Simulation summary

tetragonal AuCa₅Zn₂ (I4/mcm) was studied in r2SCAN, where its bulk modulus equals 34 GPa.